{"compound": "S12A7", "space_group": "I-4", "system": "Mg in an interstitial position (Mg_i)", "method": "r²SCAN, against HSE06's band edges", "donor level below the CBM [eV]": 0.43, "min(ET − EV, EC − ET) for the deepest defect level [eV]": 1.21}
{"compound": "FeLi3O5Rh", "space_group": "P-1", "method": "r²SCAN+U", "DOS effective mass md* of the conduction band [m_0]": 11, "effective density of states for electrons at T = 300 K [cm⁻³]": 8.6e+20, "E(next same-spin CB) − E(lowest CB) [eV]": 0.00, "effective hole mass [m_0]": 14, "hole density-of-states effective mass [m_0]": 13, "300 K effective density of valence-band states NV [cm⁻³]": 1.2e+21}
{"compound": "GaTi2V", "space_group": "P42/mmc", "method": "r²SCAN", "Ti 3d PDOS at EF (states/eV/Ti atom)": 1.36, "V 3d PDOS at EF (states/eV/V atom)": 0.89, "Ga 4s PDOS at EF (states/eV/Ga atom)": 0.017, "Ga 4p PDOS at EF (states/eV/Ga atom)": 0.27}
{"compound": "F-43m InSb(100) on P21/c ZrO2(11-1)", "method": "r²SCAN+rVV10", "work of separation per unit area [J m-2]": 0.516, "d_min (film–substrate) [Å]": 2.25, "interfacial dipole energy [eV]": 0.537}
{"compound": "B2BaGa2O7", "space_group": "Cmcm", "system": "electron transport", "method": "HSE06 with spin–orbit coupling", "Seebeck coefficient α for a doping density of 1e+18/cm³ at 600 K [μV K⁻¹]": -477, "Seebeck coefficient α for a doping density of 1e+19/cm³ at 600 K [μV K⁻¹]": -282, "Seebeck coefficient α for a doping density of 1e+20/cm³ at 600 K [μV K⁻¹]": -112}
{"compound": "Ra4Cu2Sc2O9", "space_group": "Fmmm", "method": "r²SCAN", "Weiss constant θ [K]": -335}
{"compound": "CoNi4Pt", "space_group": "C2/m", "method": "MACE-MPA-0 (machine-learned potential)", "formation energy [eV per atom]": -0.04}
{"compound": "cubic ZnS (110)/tetragonal Ga2AsP (112) [zincblende (110)] heterostructure, lattice match 2", "method": "r²SCAN+rVV10 with HSE06 band edges", "remark": "not checked against measurements", "ΔEv (film relative to the substrate) [eV]": -1.40, "ΔEc (film relative to the substrate) [eV]": 0.25}
{"compound": "InGaTe3", "space_group": "P21/c", "method": "r²SCAN+rVV10", "formation energy [eV per atom]": -0.36}
{"compound": "Ca4In16Ni3", "space_group": "P4/mmm", "method": "r²SCAN", "L*": 87, "CIE a*": 1, "color parameter b*": 1, "C*": 1}
{"compound": "Ga5P3Se3", "space_group": "Pmm2", "system": "O substitutional on P (O_P), site 1c at 0.5 0 0.75", "method": "HSE", "(+/0) defect level above the top of the valence band [eV]": 0.68, "(+/0) defect level below the bottom of the conduction band [eV]": 0.91, "(0/-) defect level above the top of the valence band [eV]": 1.08, "(0/-) defect level below the bottom of the conduction band [eV]": 0.52}
{"compound": "Al2B6Zr", "space_group": "P6/mmm", "method": "r²SCAN", "nearest-neighbour spacing d(B–B) [Å]": 1.71, "nearest-neighbour bond length d(Al–B) [Å]": 2.44, "nearest-neighbour bond length d(Zr–B) [Å]": 2.47}
{"compound": "reidite (ZrSiO4)", "space_group": "I41/a", "system": "interstitial Zr", "method": "r²SCAN with HSE06 band edges", "remark": "further charges may be stable", "number of unpaired electrons in the +4 charge state": 0.00, "number of unpaired electrons in the +2 charge state": 0.00, "number of unpaired electrons in the +1 charge state": 1, "number of unpaired electrons in the 0 charge state": 0.00, "number of unpaired electrons in the -2 charge state": 0.00}
{"compound": "CrFe6Ge", "space_group": "P4/mmm", "method": "r²SCAN", "formation energy [eV per atom]": 0.07}
{"compound": "Ca10AlTi8NbSi10O50", "space_group": "P-1", "method": "r²SCAN", "DOS effective mass md* of the conduction band [m_0]": 3.3, "effective density of states for electrons at T = 300 K [cm⁻³]": 1.5e+20, "gap to the next-higher conduction band [eV]": 0.00, "effective hole mass [m_0]": 4.0, "hole density-of-states effective mass [m_0]": 2.9, "300 K effective density of valence-band states NV [cm⁻³]": 1.2e+20}
{"compound": "Zr2P3NO13", "space_group": "Cc", "method": "HSE", "theoretical electronic band gap [eV]": 3.01}
{"compound": "chalcopyrite AgGaSe2", "space_group": "I-42d", "system": "at 300 K", "method": "r²SCAN", "size of cubic forces relative to harmonic forces in per cent for classical thermal motion": 23, "percentage of the inverse lifetime of heat-carrying phonons due to four-phonon collisions": 35, "percentage of lattice thermal conductivity from wave-like tunnelling": 15}
{"compound": "O7Ta2Th", "space_group": "C2/m", "method": "r²SCAN shifted to the HSE06 gap", "refractive index at 589 nm nearly normal to the bc plane": 2.13, "RI at 589 nm (9° from the c axis)": 2.20, "n (E ∥ b, λ = 589 nm)": 2.24}
{"compound": "Ba2Cu2O11Tb2Ti2", "space_group": "P4/mmm", "method": "r²SCAN shifted to the HSE06 gap", "long-wavelength refractive index": 2.23, "high-frequency dielectric constant ε∞": 4.99, "refractive index at a wavelength of 589 nm": 2.35, "zero-frequency electronic birefringence Δn(0)": 0.209, "birefringence at 589 nm": 0.307, "Abbe value": 12}
{"compound": "BiMgO12P3Ti", "space_group": "R3c", "method": "r²SCAN with spin–orbit coupling", "hole-band spin splitting [meV]": 6, "valence-band spin-splitting strength αv [eV Å]": 0.09, "SOC-induced conduction-band spin splitting [meV]": 2}
{"compound": "RuSiTa", "space_group": "P-62m", "method": "r²SCAN", "density of states at the Fermi level with spin-orbit coupling [per eV per atom]": 0.70, "cohesion energy calculated with SO coupling [eV per atom]": 6.77}
{"compound": "Ba8Cu3In4N5", "space_group": "Immm", "method": "r²SCAN+rVV10", "small-sphere absorption in water over the 400–700 nm range [μm²/μm³]": 15, "small-sphere absorption in water over the 700–1350 nm range [μm²/μm³]": 5.6}
{"compound": "As3La4Se", "space_group": "I4/mmm", "method": "r²SCAN+rVV10", "density of states at the Fermi level [per eV per atom]": 0.25}
{"compound": "AgCs2NbSe4", "space_group": "Fddd", "system": "at 300 K", "method": "r²SCAN+rVV10", "a-axis lattice thermal conductivity of a single 100 nm grain [W/m·K]": 0.69, "b-axis lattice thermal conductivity of a single 100 nm grain [W/m·K]": 0.30, "intragranular κ_lat along the c axis (grain size 100 nm) [W/m·K]": 0.24}
{"compound": "NpO6Pb2Zn", "space_group": "P21/c", "method": "r²SCAN+U", "magnetic moment per atom [μ_B/atom]": 0.00}
{"compound": "amorphous Hf0.68Zr0.17Al0.1Si0.05O1.418N0.355", "method": "r²SCAN+rVV10", "remark": "a learned potential made the glass", "harmonic specific heat at 100 K [J/g·K]": 0.123, "harmonic specific heat at 150 K [J/g·K]": 0.185, "harmonic specific heat at 200 K [J/g·K]": 0.235, "harmonic specific heat at 250 K [J/g·K]": 0.274, "harmonic specific heat at 300 K [J/g·K]": 0.303, "harmonic specific heat at 400 K [J/g·K]": 0.340}
{"compound": "hexagonal BN (0001)/cubic BeSe (110) junction", "method": "r²SCAN+rVV10", "work of separation per unit area [J m-2]": 0.246, "d_min (film–substrate) [Å]": 3.28, "interfacial dipole energy [eV]": -0.132}
{"compound": "Mg2Sb2Sr", "space_group": "P-3m1", "method": "HSE", "largest principal value of the lattice thermal conductivity tensor at 300 K (HSE06, phonon BTE) [W/m·K]": 7.08}
{"compound": "Br6PbRbTl", "space_group": "P312", "method": "HSE", "theoretical electronic band gap [eV]": 2.36}
{"compound": "AsH2K", "space_group": "Pmmn", "method": "r²SCAN", "volume [A^3/atom]": 21.7}
{"compound": "Ba2S4Sn", "space_group": "P21/c", "method": "r²SCAN+rVV10", "elastic stiffness constant C46 [GPa]": -1.7}
{"compound": "IInTe", "space_group": "P21/c", "method": "r²SCAN+rVV10", "highest phonon frequency ω_max [cm^-1]": 198, "maximum ωLO(Γ) [cm^-1]": 198, "DOS-weighted average phonon frequency ωav [cm^-1]": 96, "Debye temperature θD from the average phonon frequency [K]": 183, "largest gap in the phonon spectrum [cm^-1]": 28, "zero-point vibrational energy (ZPVE) [meV/atom]": 17.8}